According to MACE-MPA-0 (machine-learned potential), CaNi2PdZn2 [P-3m1] has a cell volume V of 99.23 Å³ and a number of formula units Z of 1.
At the GFN1-xTB (tight binding) level, tetragonal GeSi3 [I-42d] shows a cell volume V of 360.9 Å³, a number of atoms in the cell of 16 and a volume per atom of 22.56 Å³.